Simulation summary

DFT (r2SCAN) predicts that rock-salt barium oxide (Fm-3m, No. 225) has a bulk modulus of 76 GPa. Measurements on it find a bulk modulus of 72 GPa (adiabatic).
DFT (r2SCAN) gives WFeB (Pnma) a bulk modulus of 286 GPa.
DFT (r2SCAN) predicts that La2Mn3Cu9As7 (P-6, No. 174) has a bulk modulus of 101 GPa.
DFT (r2SCAN) predicts that PrIr4B4 (P42/n, No. 86) has a bulk modulus of 245 GPa.
r²SCAN+rVV10 gives Cu3AlSe4 (I-42m, No. 121) a bulk modulus of 77 GPa.
r²SCAN+rVV10 predicts that Ca2CeThP4 (P2/m, No. 10) has a bulk modulus of 73 GPa.
DFT (r2SCAN) gives Ti3WMo2B4 (Amm2, No. 38) a bulk modulus of 259 GPa.
r²SCAN+rVV10 gives Ti3IrS8 (R-3m, No. 166) a bulk modulus of 39 GPa.
r²SCAN+rVV10 predicts that TaNb2WSe8 (Imm2, No. 44) has a bulk modulus of 47 GPa.
r²SCAN+U+rVV10 gives triclinic CuWO4 (P-1) a bulk modulus of 135 GPa. In the lab, it shows a bulk modulus of 139 GPa.
DFT (r2SCAN) predicts that Y2Ag3Zn (Pmm2, No. 25) has a bulk modulus of 72 GPa.
DFT (r2SCAN) gives HfZrRh (I4mm, No. 107) a bulk modulus of 148 GPa.